At the DFT-r2SCAN level, La2Pd4InP3 (P-4m2) shows a formation energy relative to the convex hull of 118 meV per atom, an E_coh of 4.68 eV atom⁻¹, a D(E_F) of 0.30 per eV per atom, a bare electronic specific heat coefficient γ of 7.0 mJ/(mol K²) and a ρ of 7.97 g/cm³.

At the DFT-r2SCAN level, YMnGe (Pnma) shows a formation energy relative to the convex hull of 12 meV per atom, an E_coh of 4.45 eV atom⁻¹, a D(E_F) of 0.50 per eV per atom, a bare electronic specific heat coefficient γ of 3.54 mJ/(mol K²) and a ρ of 5.99 g/cm³.

According to DFT-r2SCAN, CoNi (C2/m) has a formation energy relative to the convex hull of 29 meV per atom, an E_coh of 4.68 eV atom⁻¹, a D(E_F) of 0.80 per eV per atom, a bare electronic specific heat coefficient γ of 3.76 mJ/(mol K²) and a ρ of 9.19 g/cm³.

At the DFT-r2SCAN level, Ti5Pd9P7 (Amm2) shows a formation energy relative to the convex hull of 9 meV per atom, an E_coh of 4.86 eV atom⁻¹, a D(E_F) of 0.43 per eV per atom, a bare electronic specific heat coefficient γ of 21.2 mJ/(mol K²) and a ρ of 7.71 g/cm³.